Q: What does HSE03 give for cubic Sr3CdO4 (Pm-3m)?
A: The unit-cell volume is 129.7 Å³, the number of atoms in the cell is 8 and the volume per atom is 16.22 Å³.

Task: estimate the SOGGA result for orthorhombic MgSnZn3O5 (Imm2).
Answer: unit cell volume (20 atoms) 259.5 Å³ and volume per atom 12.97 Å³

Task: estimate the DFT (r2SCAN) result for orthorhombic SrCrCoPdP3 (Pnnm).
Answer: cell volume (28 atoms) 493.1 Å³ and volume per atom 17.61 Å³

Task: estimate the DFT-PBEsol result for Mg2GeSnN4 (I-4) (remark: doubtful: it relaxed to a cell whose proportions differ from the given one's by over 8%).
Answer: unit cell volume 205.3 Å³ and number of formula units Z 2

Q: What does hybrid DFT (HSE06) give for rhombohedral AuInSn (R-3m)?
A: The unit cell volume (hexagonal axes, Z = 6) is 440.2 Å³ and the volume per atom is 24.46 Å³.

Q: What does DFT-PBEsol give for hexagonal La2GaSn2Ge (P-6m2)?
A: The unit cell volume is 154.4 Å³, the number of formula units Z is 1 and the volume per atom is 25.74 Å³.

Task: estimate the DFT (r2SCAN) result for PuH2 (Fm-3m).
Answer: unit cell volume (Z = 4) 151.7 Å³

Task: estimate the LAK result for tetragonal Sr2LaNbO6 (P4/mmm).
Answer: cell volume V 166.5 Å³ and number of formula units Z 1

Task: estimate the DFT-PBEsol result for trigonal TaWC (P3m1).
Answer: unit cell volume (3 atoms) 38.77 Å³

Q: What does r2SCAN+D3(BJ) give for tetragonal WVO4 (I41md)?
A: The volume of the unit cell (24 atoms) is 247.8 Å³.

Q: What does r2SCAN+rVV10 give for LuAgTe2 (P-421m)?
A: The volume of the unit cell is 225.8 Å³ and the number of formula units Z is 2.

Task: estimate the MACE-MPA-0 (machine-learned potential) result for monoclinic NbCo (P21/m).
Answer: unit cell volume (Z = 2) 57.63 Å³

Task: estimate the DFT-PBE result for monoclinic La2CrO6 (C2/c).
Answer: conventional cell volume 523.1 Å³, number of atoms in the cell 36 and volume per atom 14.53 Å³

Task: estimate the vdW-DF-cx result for trigonal TaNi2As2 (P-3m1).
Answer: cell volume V 76.41 Å³ and number of atoms in the cell 5

Task: estimate the DFT (r2SCAN) result for monoclinic SnSi8C (Cm).
Answer: volume of the conventional unit cell 381.6 Å³ and number of atoms in the cell 20

Q: What does PET-MAD-S 1.6 (machine-learned potential) give for trigonal LaCu2P2 (P-3m1)?
A: The volume of the conventional unit cell is 91.88 Å³ and the number of atoms in the cell is 5.

Task: estimate the MACE-MPA-0 (machine-learned potential) result for monoclinic Cs8S2TeSe (C2/m).
Answer: conventional cell volume 1214 Å³, number of formula units Z 2 and volume per atom 50.58 Å³

Task: estimate the DFT (r2SCAN) result for cubic La2NiTiS6 (Fm-3m).
Answer: unit-cell volume (40 atoms) 797.6 Å³

Task: estimate the PET-OMat-S (machine-learned potential) result for rhombohedral Hf5SiN8 (R-3m).
Answer: conventional cell volume (hexagonal axes) 525.9 Å³, number of formula units Z 3 and volume per atom 12.52 Å³

Task: estimate the MACE-MPA-0 (machine-learned potential) result for monoclinic In4ClSe2S (Cm).
Answer: unit cell volume (Z = 2) 478.7 Å³ and volume per atom 29.92 Å³

Task: estimate the BLYP result for strontianite (strontium carbonate).
Answer: volume of the unit cell 278.4 Å³, number of atoms in the cell 20 and volume per atom 13.92 Å³

Task: estimate the DFT (r2SCAN) result for NaMoO3 (Pnma).
Answer: conventional cell volume (Z = 4) 226.4 Å³

Task: estimate the DFT (r2SCAN) result for trigonal Mg3V6C2N6 (P-31m).
Answer: volume of the unit cell (17 atoms) 162.2 Å³

Task: estimate the DFT-PBEsol result for orthorhombic Hf4TeS (Amm2).
Answer: cell volume V 248.6 Å³ and number of formula units Z 2